Simulation summary

GFN1-xTB (tight binding) predicts that the gallium aluminum phosphide GaAlP₂ (space group P-4m2) has a conventional cell volume (4 atoms) of 87.65 Å³ and a volume per atom of 21.91 Å³.
vdW-DF3-opt2 predicts that the Li-Ba-Pd compound LiBa₂Pd (space group P6₃/mmc) has a conventional cell volume of 287.8 Å³, a number of atoms in the cell of 8 and a volume per atom of 35.97 Å³.
PBE predicts that GdB5C (space group P4mm) has a conventional cell volume (Z = 1) of 66.74 Å³.
r2SCAN predicts that NaCo4O8 (space group I4/m) has a conventional cell volume of 248.3 Å³ and a number of atoms in the cell of 26.
PET-OMat-S (machine-learned potential) predicts that CaLi4P2 (space group C2/m) has a conventional cell volume of 232.1 Å³ and a number of formula units Z of 2.
r2SCAN+rVV10 gives the yttrium copper selenide Y₂CuSe (space group R-3m) a conventional cell volume (hexagonal axes) of 282.0 Å³ and a number of atoms in the cell of 12.
HSE06 gives Zn₂SiO₄ (zinc silicate) (space group I-42d) a conventional cell volume (Z = 4) of 319.8 Å³.
r2SCAN+rVV10 predicts that GdHICl (space group P6₃mc) has a conventional cell volume (8 atoms) of 187.8 Å³.